monoclinic HfO₂ in P2₁/c, No. 14, Mg–Nb complex (MgHf–NbHf)
functional: PBE0
remark: the host may rearrange around Mg_Hf–Nb_Hf(+1)
association energy for Mg_Hf⁰ + Nb_Hf⁺ ⇌ (Mg_Hf–Nb_Hf)⁺ (energy released on pairing): 0.24 eV

diamond cubic Si, Ge–In complex (GeSi–InSi)
functional: HSE06
remark: Ge_Si–In_Si(0) may not be converged
association energy for Ge_Si⁰ + In_Si⁰ ⇌ (Ge_Si–In_Si)⁰ (energy released on pairing): 0.11 eV

4H-SiC, Ge–Ge complex (GeSi–GeSi)
functional: r²SCAN
association energy for Ge_Si⁰ + Ge_Si⁰ ⇌ (Ge_Si–Ge_Si)⁰ (energy released on pairing): -0.03 eV

ordered Hf₀.₅Zr₀.₅O₂ in Pc, No. 7, La–Ta complex (LaZr–TaHf), ordered alloy structure
functional: r²SCAN
remark: some electrons of La_Zr–Ta_Hf(-4) may be the host's own; some electrons of Ta_Hf(-3) may be the host's own
association energy for La_Zr⁻ + Ta_Hf³⁻ ⇌ (La_Zr–Ta_Hf)⁴⁻ (energy released on pairing): 0.05 eV

monoclinic ZrO2 in P21/c, Hf on Zr's site next to Ta on Zr's site
functional: r²SCAN
association energy for Hf_Zr⁰ + Ta_Zr⁺ ⇌ (Hf_Zr–Ta_Zr)⁺ (energy released on pairing): 0.01 eV
association energy for Hf_Zr⁰ + Ta_Zr⁰ ⇌ (Hf_Zr–Ta_Zr)⁰ (energy released on pairing): 0.00 eV